Simulation summary

| Crystal | Space group | Case | Functional | Remark | Complex binding energy (positive means attraction) for Mg_Hf^{×} + Mg_Hf^{×} -> (Mg_Hf–Mg_Hf)^{×} [eV] |
|---|---|---|---|---|---|
| HfZrO4 | Pc | Mg on Hf's site next to Mg on Hf's site, an ordered alloy | HSE06 | the host may rearrange around Mg_Hf–Mg_Hf(0); the host may rearrange around Mg_Hf(0) | 1.95 |